AgIn2AsTe2 (I-4m2, tetragonal) / HSE06 with spin–orbit coupling / Seebeck coefficient S (undoped, DOS scattering, 300 K): -577 uV/K / Seebeck coefficient S (undoped, DOS scattering, 600 K): -285 uV/K / Seebeck coefficient S (undoped, DOS scattering, 900 K): -187 uV/K
Bi<sub>2</sub>Ba<sub>3</sub>Te<sub>2</sub>S<sub>4</sub> (R-3m, rhombohedral) / r²SCAN with spin–orbit coupling (remark: The undoped crystal's own electrons and holes change the coefficient by 10 μV/K or more up to 10¹⁸ per cm³ at 300 K, up to 10¹⁹ at 600 K and up to 10²⁰ at 900 K, and the second set's often at heavier doping and lower temperature too. Those values, of which some even have their sign reversed, hang on the gap, and on giving electrons and holes the same relaxation time. r2SCAN usually makes a gap too narrow. HSE06 gives these bands a gap of 0.33 eV) / Seebeck coefficient S (undoped, DOS scattering, 300 K): -319 uV/K / Seebeck coefficient S (undoped, DOS scattering, 600 K): -214 uV/K / Seebeck coefficient S (undoped, DOS scattering, 900 K): -161 uV/K